| Crystal | Symmetry | Method | Longitudinal speed of sound in a polycrystal [km/s] | Transverse speed of sound in a polycrystal [km/s] | Elastic Debye temperature [K] |
|---|---|---|---|---|---|
| TiMnRhGe | F-43m, No. 216 | MACE-MPA-0 (machine-learned potential) | 5.728 | 3.052 | 424.3 |